With r2SCAN+U, we obtain for Sr3Co2O4Cl2 (I4/mmm) a volume of the unit cell of 360.1 Å³ and a number of atoms in the cell of 22.

Calculations on Pb2CdZnSe4 (Pm) with HSE06 yield a volume of the unit cell of 256.9 Å³, a number of atoms in the cell of 8 and a volume per atom of 32.12 Å³.

With PET-OMat-S (machine-learned potential), we obtain for SrZn2Te3 (P-3m1) a volume of the unit cell (6 atoms) of 170.9 Å³.

With r2SCAN, we obtain for Hf6C (P-31m) a volume of the unit cell of 141.1 Å³ and a number of formula units Z of 1.

With r2SCAN, we obtain for Ca3LaSi8 (P-4m2) a volume of the unit cell (Z = 1) of 251.3 Å³ and a volume per atom of 20.94 Å³.

With PET-OMAD-S (machine-learned potential), we obtain for BaIrO2 (Cmcm) a volume of the unit cell of 271.4 Å³ and a number of formula units Z of 4.

Calculations on La2ScFeO6 (P-6m2) with PBEsol yield a volume of the unit cell of 177.7 Å³ and a number of formula units Z of 1.

Calculations on MgIn2SbP (P63mc) with MACE-MPA-0 (machine-learned potential) yield a volume of the unit cell of 268.6 Å³ and a number of atoms in the cell of 10.

With PBEsol, we obtain for VRu2TiN4 (P3m1) a volume of the unit cell of 75.10 Å³ and a number of formula units Z of 1.

With r2SCAN, we obtain for Ir4O (Pm-3m) a volume of the unit cell of 68.10 Å³, a number of atoms in the cell of 5 and a volume per atom of 13.62 Å³.

Calculations on Na2CaSnO4 (C2/m) with LDA yield a volume of the unit cell of 195.8 Å³ and a number of formula units Z of 2.

With PET-OMAD-S (machine-learned potential), we obtain for In2Ga3P4As (R3m) a volume of the unit cell (hexagonal axes) of 681.1 Å³ and a number of atoms in the cell of 30.